When SnInMg6 (P4/mmm) is calculated with r2SCAN meta-GGA, the E_hull is 30 meV/atom, the cohesive energy of the solid is 2.11 eV per atom, the density of states at the Fermi energy is 0.37 per eV per atom, the band-structure Sommerfeld coefficient γ_band is 7.04 mJ/(mol K²), the calculated density is 3.55 g/cm3 and the E_form (SOC) is -0.124 eV per atom.
We ran PBEsol+DMFT on GaCo4Y (F-43m) (-1% strain applied along the [001] axis) and found that its Sommerfeld parameter γ is 85.38 mJ/(mol K²).
We ran DFT (PBEsol) on delafossite AlCuO2 (R-3m) and found that its αV/3 (300 K) is 6.356 ppm/°C, its thermodynamic Grüneisen parameter γth at 300 K is 1.118, its isobaric heat capacity at 300 K is 71.40 J/(mol K) and its absolute entropy at 298.15 K is 65.64 J/(mol K). Experiment gives it a linear thermal expansion coefficient of 4.1 10⁻⁶/K (delafossite, along c, 298 to 1273 K) and a standard entropy of 67 J/(mol K) (298 K).
When Ga4Au3RhLa2 (P-4m2) is calculated with r2SCAN meta-GGA, the E_hull is 27 meV/atom, the cohesive energy of the solid is 4.26 eV per atom, the density of states at the Fermi energy is 0.54 per eV per atom, the band-structure Sommerfeld coefficient γ_band is 12.7 mJ/(mol K²), the calculated density is 10.24 g/cm3 and the E_form (SOC) is -0.793 eV per atom.